First-principles data

Calculations on alpha-LiIO₃ with RPBE yield an ε(0) of 7.4. As measured, it has a static permittivity of 6.6 (for longitudinal-wave transducer element).

Calculations on ZrSnTe₄ (I4̄, tetragonal) with r²SCAN (remark: doubtful) yield an ε(0) of 13.9.

With r²SCAN, we obtain for BaCdO₂ (Pnma, orthorhombic) an ε(0) of 17.4.

With r²SCAN, we obtain for Ca₂MgO₃ (P3̄m1, trigonal) an ε(0) of 13.7.

Calculations on Cs2BeF4 (Pnma) with r²SCAN yield an ε(0) of 6.7.

Calculations on InGaZnO4 (R3m) (+1.5% uniaxial strain along [1-100], other dimensions held) with GGA-PBEsol (remark: doubtful) yield an ε(0) of 11.9.

With r²SCAN, we obtain for Bi₂TiO₅ (C2/c, monoclinic) an ε(0) of 35.0.

Calculations on K₂CaSnO₄ (P2/m, monoclinic) with GGA-PBEsol yield an ε(0) of 12.1.